DFT results

| Formula | Space group | Theory | Computed band gap [eV] |
|---|---|---|---|
| cubic Ba2BiRhO6 | No. 225 | HSE06 hybrid DFT | 0.00 |
| tetragonal InAl2P2As | No. 119 | PBE+D3(BJ) | 1.54 |
| trigonal HgNbO3 | No. 147 | G0W0 with spin-orbit coupling | 3.75 |
| tetragonal LiAg2VO4 | No. 112 | r²SCAN+rVV10 | 1.39 |